{"compound": "glassy SiC19 (3.450 g/cc)", "method": "r2SCAN+rVV10", "remark": "a learned potential made the glass; the glass is under strong stress; this method failed its lab check; its conductivities tend to be low", "Allen–Feldman thermal conductivity κ_AF at T = 100 K [W/(m·K)]": 0.432, "Allen–Feldman thermal conductivity κ_AF at T = 150 K [W/(m·K)]": 0.873, "Allen–Feldman thermal conductivity κ_AF at T = 200 K [W/(m·K)]": 1.35, "Allen–Feldman thermal conductivity κ_AF at T = 250 K [W/(m·K)]": 1.81, "Allen–Feldman thermal conductivity κ_AF at T = 400 K [W/(m·K)]": 2.85, "Allen–Feldman thermal conductivity κ_AF at T = 500 K [W/(m·K)]": 3.28}
{"compound": "glassy Al–Sc–Hf–O (23.3 at.% Al, 13.4 at.% Sc, 2.8 at.% Hf and 60.6 at.% O)", "method": "r2SCAN+rVV10", "remark": "a learned potential made the glass; this method failed its lab check; its conductivities tend to be low", "Allen–Feldman thermal conductivity κ_AF at T = 100 K [W/(m·K)]": 0.507, "Allen–Feldman thermal conductivity κ_AF at T = 150 K [W/(m·K)]": 0.789, "Allen–Feldman thermal conductivity κ_AF at T = 200 K [W/(m·K)]": 1.00, "Allen–Feldman thermal conductivity κ_AF at T = 250 K [W/(m·K)]": 1.16, "Allen–Feldman thermal conductivity κ_AF at T = 400 K [W/(m·K)]": 1.41, "Allen–Feldman thermal conductivity κ_AF at T = 500 K [W/(m·K)]": 1.49}
{"compound": "amorphous Ti49Ge34Al17 oxide", "method": "r2SCAN+rVV10", "remark": "a learned potential made the glass; this method failed its lab check; its conductivities tend to be low", "Allen–Feldman thermal conductivity κ_AF at T = 600 K [W/(m·K)]": 1.15}
{"compound": "glassy Zn–In–Ga–O (19.3 at.% Zn, 13.2 at.% In, 11.4 at.% Ga and 56.1 at.% O)", "method": "r2SCAN+rVV10", "remark": "a learned potential made the glass; this method failed its lab check; its conductivities tend to be low", "Allen–Feldman thermal conductivity κ_AF at T = 600 K [W/(m·K)]": 0.880}